First-principles data

crystal & space group & system & method & remark & result & lab value \\
\hline
BaSr2Sb2 & P-3m1 & - & r²SCAN & - & lowest zone-center optical phonon frequency (negative if imaginary) 63.84 cm-1 & - \\
K3Nb2AsSe11 & Cc & on the r2SCAN+rVV10 structure & GLLB-SC & - & calculated electronic band gap 2.17 eV & - \\
ordered Rb$_{0.5}$Na$_{0.5}$PbSb$_{0.25}$As$_{0.75}$ & Cm & +1% (001) biaxial strain & SevenNet-l3i5 (machine-learned potential) & - & strain energy E$_{s}$ 0.634 meV per atom; half-trace of the in-plane stress tensor (compression negative) 0.287 GPa & - \\
Cs$_{2}$SnP$_{2}$Se$_{6}$ & P2$_{1}$/c & r2SCAN+rVV10 optimized structure & mTASK & - & calculated smallest direct band-gap energy E$_{g}$,dir 3.12 eV & band gap 2.06 eV (monoclinic) \\
amorphous Co65B35 & - & - & r²SCAN & a learned potential made the glass & volumetric mass density 7.93 g/cm³ & - \\
θ-Al2O3 & C2/m & C on O's site, site 4i at 0.5 0 0.76 & r2SCAN with HSE06 band edges & further charges may be stable & (4+/3+) CTL above the VBM 0.94 eV; (4+/3+) CTL below the CBM 5.62 eV; (3+/+) CTL above the VBM 1.63 eV; (3+/+) CTL below the CBM 4.93 eV; (+/0) CTL above the VBM 2.26 eV; (+/0) CTL below the CBM 4.30 eV & - \\
K2Zn2Si8O19 & C2 & at 300 K & r²SCAN & - & lattice thermal conductivity κ$_{L}$ of an individual 100 nm crystallite along the b axis 1.4 W m⁻¹ K⁻¹; c-axis κ$_{ph}$ within one 100 nm crystallite 1.3 W m⁻¹ K⁻¹ & - \\
NaLi3Cl2I2 & C2 & - & r²SCAN & - & lowest zone-center optical phonon frequency (negative if imaginary) 50.13 cm-1; mean clamped-ion dielectric constant 2.703; directionally averaged long-wavelength refractive index 1.644 & - \\
V$_{6}$WSi & Pm-3 & - & r²SCAN & - & V–V nearest-neighbor distance 2.37 angstrom; nearest-neighbour V–Si distance 2.66 angstrom; nearest-neighbour V–W distance 2.66 angstrom & - \\
CaNi$_{2}$Ga$_{5}$ & Immm & - & r²SCAN & - & V$_{zz}$ at the Ca nucleus 2.33 ×10²¹ V/m²; electric field gradient asymmetry η at the calcium nucleus 0.06; magnitude of e²qQ/h at the Ca site 2.30 MHz; max. NQR freq. (Ca) 0.492 MHz; V$_{zz}$ at the Ni nucleus 0.60 ×10²¹ V/m²; electric field gradient asymmetry η at the nickel nucleus 0.15 & - \\
GaHTe & Cm & - & r2SCAN+rVV10 & - & effective mass of electrons along the crystallographic b axis 0.24 m_e; m$_{e}$*[100] 0.31 m_e; electron effective mass along c 2.6 m_e & - \\
ordered Ga$_{0.75}$Al$_{0.25}$P$_{0.25}$Sb$_{0.75}$ & R3m & -0.5% (0001) biaxial strain & r²SCAN & - & lattice parameter along the a axis 4.215 angstrom; unit-cell edge length c 41.51 angstrom; crystal density 4.933 g/cm³; mean NN distance 2.539 angstrom; distance from aluminum to the closest atom in its first coordination shell 2.364 angstrom; maximum distance from Al to its first-shell neighbors 2.621 angstrom & - \\